We ran DFT-r2SCAN on intermetallic ZrTa5Nb6 [Immm, No. 71] and found that its interband part of Im ε(ω) at a photon energy of 3 eV is 18 and its interband part of Im ε(ω) at a photon energy of 5 eV is 19. When Hf3CuBi [C2/m] is calculated with DFT-r2SCAN, the interband part of Im ε(ω) at a photon energy of 3 eV is 14 and the interband part of Im ε(ω) at a photon energy of 5 eV is 11. When BaCoIrP2 (barium cobalt iridium phosphide) [I-4m2, No. 119] is calculated with DFT-r2SCAN, the interband part of Im ε(ω) at a photon energy of 3 eV is 11 and the interband part of Im ε(ω) at a photon energy of 5 eV is 6.3. When HoRh3C (holmium rhodium carbide) [Pm-3m, No. 221] is calculated with DFT-r2SCAN, the interband part of Im ε(ω) at a photon energy of 3 eV is 17 and the interband part of Im ε(ω) at a photon energy of 5 eV is 12. We ran DFT-r2SCAN on In5Sb (indium antimonide) [Amm2, No. 38] and found that its interband part of Im ε(ω) at a photon energy of 3 eV is 8.3 and its interband part of Im ε(ω) at a photon energy of 5 eV is 2.1. We ran DFT-r2SCAN on La2NiPdGe4 [Amm2] and found that its interband part of Im ε(ω) at a photon energy of 3 eV is 13 and its interband part of Im ε(ω) at a photon energy of 5 eV is 9.1. We ran r2SCAN+rVV10 on C [Fmmm] and found that its interband part of Im ε(ω) at a photon energy of 3 eV is 5.2 and its interband part of Im ε(ω) at a photon energy of 5 eV is 3.6. When intermetallic Mg5In6 [P-1, No. 2] is calculated with DFT-r2SCAN, the interband part of Im ε(ω) at a photon energy of 0.5 eV is 72, the interband part of Im ε(ω) at a photon energy of 0.75 eV is 30, the interband part of Im ε(ω) at a photon energy of 1 eV is 25, the interband part of Im ε(ω) at a photon energy of 1.25 eV is 29, the interband part of Im ε(ω) at a photon energy of 1.5 eV is 21 and the interband part of Im ε(ω) at a photon energy of 2 eV is 19. We ran DFT-r2SCAN on Y2Au3Zn2 [Cmcm] and found that its interband part of Im ε(ω) at a photon energy of 0.5 eV is 100, its interband part of Im ε(ω) at a photon energy of 0.75 eV is 65, its interband part of Im ε(ω) at a photon energy of 1 eV is 50, its interband part of Im ε(ω) at a photon energy of 1.25 eV is 39, its interband part of Im ε(ω) at a photon energy of 1.5 eV is 25 and its interband part of Im ε(ω) at a photon energy of 2 eV is 12. We ran DFT-r2SCAN on intermetallic TaMnFeAl [F-43m, No. 216] and found that its interband part of Im ε(ω) at a photon energy of 0.5 eV is 52, its interband part of Im ε(ω) at a photon energy of 0.75 eV is 43, its interband part of Im ε(ω) at a photon energy of 1 eV is 35, its interband part of Im ε(ω) at a photon energy of 1.25 eV is 25, its interband part of Im ε(ω) at a photon energy of 1.5 eV is 23 and its interband part of Im ε(ω) at a photon energy of 2 eV is 21. When LaCuGe (lanthanum copper germanide) [P-6m2, No. 187] is calculated with DFT-r2SCAN, the interband part of Im ε(ω) at a photon energy of 0.5 eV is 15, the interband part of Im ε(ω) at a photon energy of 0.75 eV is 18, the interband part of Im ε(ω) at a photon energy of 1 eV is 31, the interband part of Im ε(ω) at a photon energy of 1.25 eV is 41, the interband part of Im ε(ω) at a photon energy of 1.5 eV is 17 and the interband part of Im ε(ω) at a photon energy of 2 eV is 13. When intermetallic Sr3Pt2 [R-3, No. 148] is calculated with DFT-r2SCAN, the interband part of Im ε(ω) at a photon energy of 0.5 eV is 46, the interband part of Im ε(ω) at a photon energy of 0.75 eV is 35, the interband part of Im ε(ω) at a photon energy of 1 eV is 27, the interband part of Im ε(ω) at a photon energy of 1.25 eV is 17, the interband part of Im ε(ω) at a photon energy of 1.5 eV is 14 and the interband part of Im ε(ω) at a photon energy of 2 eV is 9.8. When intermetallic Sr5In5Sn [P-6m2, No. 187] is calculated with DFT-r2SCAN, the interband part of Im ε(ω) at a photon energy of 3 eV is 10 and the interband part of Im ε(ω) at a photon energy of 5 eV is 4.8. When BiSc6P2Te3 [C2/m, No. 12] is calculated with DFT-r2SCAN, the interband part of Im ε(ω) at a photon energy of 0.5 eV is 16, the interband part of Im ε(ω) at a photon energy of 0.75 eV is 27, the interband part of Im ε(ω) at a photon energy of 1 eV is 8.9, the interband part of Im ε(ω) at a photon energy of 1.25 eV is 8.8, the interband part of Im ε(ω) at a photon energy of 1.5 eV is 12 and the interband part of Im ε(ω) at a photon energy of 2 eV is 9.1. When intermetallic Sr3Cu2Ag4 [C2/m, No. 12] is calculated with DFT-r2SCAN, the interband part of Im ε(ω) at a photon energy of 3 eV is 4.9 and the interband part of Im ε(ω) at a photon energy of 5 eV is 2.2. When intermetallic LaCoNi2 [R-3m, No. 166] is calculated with DFT-r2SCAN, the interband part of Im ε(ω) at a photon energy of 3 eV is 14 and the interband part of Im ε(ω) at a photon energy of 5 eV is 5.6.